Computed values

We ran r2SCAN meta-GGA on Ba$_2$CaMg [Imm2] and found that its magnetic moment is 0.6 μB/formula unit.
We ran PBE+U on Fe3GeO5 [Pmn21] and found that its total magnetic moment is 0.00 μB/formula unit.
When orthorhombic LaTaO$_4$ is calculated with r2SCAN meta-GGA, the net magnetic moment per formula unit is 0.00 μB.
We ran DFT (PBEsol) on Fe2CoPd8 [C2/m] (remark: doubtful; another spin order may be lower) and found that its net moment is 10.69 μB/formula unit.